InSbSnS (R3m) | PET-OMat-S (machine-learned potential) | unit cell volume (hexagonal axes, 12 atoms) 383.3 Å³
cubic Pd3PtSn8 (Pm-3m) | r2SCAN-L | unit cell volume 279.4 Å³ | number of atoms in the cell 12
B2 YRh (Pm-3m) | PET-MAD-S 1.6 (machine-learned potential) | cell volume V 39.84 Å³ | number of atoms in the cell 2 | volume per atom 19.92 Å³
Al4SiC4 (P63mc) | r2SCAN+D3(BJ)-ATM | cell volume V 200.0 Å³ | number of formula units Z 2
Fe4As (P-43m) | PET-OMat-S (machine-learned potential) | unit cell volume 77.74 Å³ | number of formula units Z 1 | volume per atom 15.55 Å³
NiAs-type nickel(II) telluride | r2SCAN | unit cell volume (Z = 2) 73.96 Å³
rhombohedral Rb3(CO3)F (R-3c) | PBE | unit cell volume (hexagonal axes, Z = 6) 959.5 Å³ | volume per atom 19.99 Å³
monoclinic Au8Zn2Sn (C2/m) | PBEsol | unit cell volume (Z = 2) 374.4 Å³ | volume per atom 17.02 Å³
tetragonal ordered CsZn0.75Cd0.25As (I-42m) | PET-OMAD-S (machine-learned potential) | conventional cell volume 678.6 Å³ | number of atoms in the cell 24 | volume per atom 28.28 Å³
Ta4V2Ge5 (Ibam) | r2SCAN | unit cell volume (Z = 4) 677.7 Å³
tetragonal Ca3AuSn2 (P4/mmm) | HSE06 | conventional cell volume 161.0 Å³ | number of formula units Z 1 | volume per atom 26.84 Å³
hexagonal tungsten carbide (P-6m2) | RPBE | cell volume (2 atoms) 21.31 Å³